DFT results

compound  space group  system  functional  remark  result
RhPd4Al5  P4/mmm  -  r2SCAN  -  interband contribution to ε2 at 0.5 eV 54; interband contribution to ε2 at 0.75 eV 22; interband contribution to ε2 at 1 eV 14; interband contribution to ε2 at 1.25 eV 6.3; interband contribution to ε2 at 1.5 eV 3.9; interband contribution to ε2 at 2 eV 3.4
Mn3InSb5  P6/mmm  -  r2SCAN  -  average Bader volume per Mn atom 12.5 Å3; average Bader volume per In atom 31.1 Å3; average Bader volume per Sb atom 30.3 Å3
Bi₂CdO₆  P321  -  r2SCAN  -  band gap Eg neglecting spin-orbit coupling (r2SCAN) 0.17 eV
NaZnSeH  R-3m  -  PBEsol  -  static relative permittivity 10.4
Zr₂ZnSi₂  C2/m  -  r2SCAN  -  average Bader volume per Zr atom 15.2 Å3; average Bader volume per Zn atom 14.8 Å3; average Bader volume per Si atom 19.6 Å3
C14H13IN2PdS  P-1  -  r²SCAN+rVV10  -  EFG Vzz (S) -21.0 ×10²¹ V/m²; electric field gradient asymmetry η at the sulfur nucleus 0.69; magnitude of the S quadrupole coupling constant 35.3 MHz; highest nuclear quadrupole resonance frequency of sulfur 19.0 MHz; EFG Vzz (I) 45.0 ×10²¹ V/m²; electric field gradient asymmetry η at the iodine nucleus 0.33
LaSe₂  P2₁/c  fluorine atom occupying a selenium lattice site, lattice site 4e (0.5, 0.68, 0.38), growth environment where the defect forms most readily  r²SCAN+rVV10 with HSE06 band edges  further charges may be stable  formation energy in the +1 charge state with the Fermi level at the valence band maximum 1.13 eV; formation energy in the -1 charge state with the Fermi level at the valence band maximum 1.38 eV
LiCa₆Ni₅N₆  Pmmm  double counting: fixed, bands: pbesol, kelvin: 300  PBEsol+DMFT at 300 K with a fixed double counting, paramagnetic  -  charge gap of the paramagnetic DMFT solution 0.0 eV; m*/m_DFT from DMFT 3.25; coefficient of the T-linear electronic heat capacity per formula unit in DMFT 135.3 mJ/(mol K²); largest long-lived local moment of the paramagnet along a single axis from dynamical mean-field theory 0.52 Bohr magnetons; largest equal-time local moment ⟨m_z²⟩^(1/2) from dynamical mean-field theory (DMFT) 1.11 Bohr magnetons
L10 NiPt(101)  P4/mmm  -  r2SCAN  -  work function φ 4.99 eV
LiSr4B3N6  Im-3m  -  r²SCAN+U, at the ground state's structure  -  predicted Ce³⁺ 5d level position below the host CBM 0.05 eV
ZrInSeS  R3m  -  HSE06  -  density of states N(E) averaged over approximately EF ± 0.2 eV 0.413 states/eV per atom; ⟨vF⟩ 5.391 10⁵ m/s
TiW2  P-3m1  -  AM05  -  cell volume per atom 15.4 Å3/atom